* CrSi (P213): r2SCAN softest optical mode frequency at q = 0 (negative if unstable) 162.2 cm-1
* Ga5PdSc3 (P-62m): PBEsol softest optical mode frequency at q = 0 (negative if unstable) 97.35 cm-1, phonon contribution to the basal-plane electrical resistivity at 300 K 34.69 μΩ cm, c-axis ρ_e-ph at 300 K 20.99 μΩ cm, electron-phonon coupling constant λ 0.176, electronic mean free path ℓ at 300 K 11.09 nm
* AsBaP (P2_1/m): SevenNet-0 (machine-learned potential) softest optical mode frequency at q = 0 (negative if unstable) 48.13 cm-1
* Au2HfRb2S4 (C222): PBEsol softest optical mode frequency at q = 0 (negative if unstable) 16.72 cm-1
* NiFe5 (P2/m): EAM (force field) softest optical mode frequency at q = 0 (negative if unstable) 83.81 cm-1
* ordered TaAs0.5P0.5 (Pmc2_1): PBEsol softest optical mode frequency at q = 0 (negative if unstable) 100.5 cm-1, electron-phonon coupling constant λ 0.245, electronic mean free path ℓ at 300 K 7.698 nm
* SrGeV2O8 (C2/m): PBEsol softest optical mode frequency at q = 0 (negative if unstable) 44.77 cm-1, average high-frequency dielectric constant 3.850, direction-averaged n(0) 1.962
* BeZn4Se3Te2 (Imm2): PBEsol softest optical mode frequency at q = 0 (negative if unstable) 44.82 cm-1
* AgBa2P (R-3m): LDA softest optical mode frequency at q = 0 (negative if unstable) 64.87 cm-1
* Z-phase CrNNb: MACE-MPA-0 (machine-learned potential) softest optical mode frequency at q = 0 (negative if unstable) 116.6 cm-1
* Bi2O2S (Pnnm), +1% uniaxial strain along [001]: HSE06 softest optical mode frequency at q = 0 (negative if unstable) -30.85 cm-1
* C4Si3W (Amm2), -3% biaxial strain in the (001) plane: r2SCAN softest optical mode frequency at q = 0 (negative if unstable) 141.0 cm-1
* ordered Ge0.5Sn0.5S (Amm2): rVV10 softest optical mode frequency at q = 0 (negative if unstable) -137.1 cm-1
* B4 zinc oxide: HISS softest optical mode frequency at q = 0 (negative if unstable) 103.8 cm-1
* Co2HfSi2 (I4/mmm), +1% biaxial strain in the (110) plane: HISS softest optical mode frequency at q = 0 (negative if unstable) 136.4 cm-1
* Y2Rh2In (Immm): r2SCAN softest optical mode frequency at q = 0 (negative if unstable) 83.46 cm-1
* BaNb2O6Sr (Fm-3m), at 10 GPa: HSE06 softest optical mode frequency at q = 0 (negative if unstable) 88.77 cm-1
* BiInO4 (C2/c): PBEsol softest optical mode frequency at q = 0 (negative if unstable) 86.13 cm-1
* MnCo7 (Fm-3m): HSE03 softest optical mode frequency at q = 0 (negative if unstable) 145.9 cm-1
* AuLiMgZr (F-43m): PBEsol softest optical mode frequency at q = 0 (negative if unstable) 145.6 cm-1, direction-averaged lattice contribution to the thermal conductivity at 300 K 8.999 W/m·K, κ_l,avg (300 K, no isotope scattering) 9.177 W/m·K
* Cr3Si (Fm-3m): LDA softest optical mode frequency at q = 0 (negative if unstable) 188.2 cm-1
* YZrIn4 (F-43m): PET-MAD-S 1.6 (machine-learned potential) softest optical mode frequency at q = 0 (negative if unstable) 19.38 cm-1
* Al3PAsSb (P3m1): PET-MAD-S 1.6 (machine-learned potential) softest optical mode frequency at q = 0 (negative if unstable) 40.76 cm-1
* CdHg2ZnS4 (Cm), -1% uniaxial strain along [100]: HSE06 softest optical mode frequency at q = 0 (negative if unstable) 26.36 cm-1